| compound | symmetry | method | result |
|---|---|---|---|
| Rb2SrPaSe4 | P2/m | r2SCAN+rVV10 | unit cell volume (8 atoms) 263.1 Å³ |
| tetragonal BaCaSn2O6 | P4/mmm | DFT-r2SCAN | volume of the conventional unit cell 135.7 Å³; number of formula units Z 1; volume per atom 13.57 Å³ |
| ZrTa2SnC2 | R-3m | DFT-r2SCAN | cell volume V (hexagonal axes, Z = 6) 544.0 Å³ |
| cubic VIrSb | F-43m | DFT-r2SCAN | volume of the conventional unit cell (12 atoms) 225.6 Å³; volume per atom 18.80 Å³ |
| trigonal Cd5ZnO6 | P-3m1 | MACE-MPA-0+D3(BJ) (machine-learned potential) | cell volume 151.8 Å³; number of formula units Z 1; volume per atom 12.65 Å³ |
| hexagonal LaPdSb | P6_3/mmc | r2SCAN+rVV10 | unit cell volume 151.1 Å³; number of formula units Z 2 |
| Zn2SiO4-III | Pnma | DFT-HSE06 | cell volume V (Z = 4) 352.5 Å³; volume per atom 12.59 Å³ |
| cubic ZrCoAs | F-43m | DFT (LDA) | unit cell volume 187.1 Å³; number of atoms in the cell 12 |
| monoclinic V8Ga2Al | C2/m | DFT-r2SCAN | volume of the conventional unit cell 306.0 Å³; number of atoms in the cell 22; volume per atom 13.91 Å³ |
| orthorhombic CaSc2O4 | Cmcm | DFT-r2SCAN | unit cell volume 331.0 Å³; number of formula units Z 4 |
| monoclinic ScHf4Ti | C2 | DFT-r2SCAN | cell volume V (12 atoms) 260.5 Å³ |
| monoclinic Y2MgVO6 | C2/m | r2SCAN+U | unit-cell volume 223.4 Å³; number of atoms in the cell 20 |
| monoclinic Co5Pt2 | C2/m | DFT-PBEsol | unit cell volume (14 atoms) 166.7 Å³; volume per atom 11.91 Å³ |
| KAgPaTe3 | Cmcm | r2SCAN+rVV10 | unit cell volume 791.0 Å³; number of atoms in the cell 24; volume per atom 32.96 Å³ |
| tetragonal ZnBe3Te4 | I-42m | HSE06+D3 | cell volume V (Z = 2) 363.2 Å³; volume per atom 22.70 Å³ |
| MgHg3Se4 | Pc | BEEF-vdW | cell volume 490.5 Å³; number of formula units Z 2 |
| tetragonal Mg5Zr4 | I4/mmm | r2SCAN+D3(BJ) | volume of the conventional unit cell 400.8 Å³; number of atoms in the cell 18 |
| cubic BAs | F-43m | DFT-r2SCAN | unit-cell volume 109.7 Å³; number of formula units Z 4 |
| FeGa3 | P42/mnm | PET-OMat (a learned potential that was trained on PBE), at its own relaxed structure and not DFT's | conventional cell volume 257.1 Å³; number of atoms in the cell 16 |
| rhombohedral GeTiO3 | R-3 | DFT-r2SCAN | unit-cell volume (hexagonal axes) 435.3 Å³; number of formula units Z 6 |
| tetragonal Co2RuPd2Si5 | P4mm | DFT-PBEsol | unit cell volume 121.5 Å³; number of formula units Z 1; volume per atom 12.15 Å³ |
| Pd | - | AM05 | conventional cell volume 57.64 Å³; number of atoms in the cell 4 |
| orthorhombic ZrSc2Pt3Zn3 | Amm2 | HSE12 | cell volume V 312.9 Å³; number of atoms in the cell 18; volume per atom 17.38 Å³ |
| monoclinic Ti4B3C | Pm | DFT-PBE | unit cell volume 82.13 Å³; number of atoms in the cell 8; volume per atom 10.27 Å³ |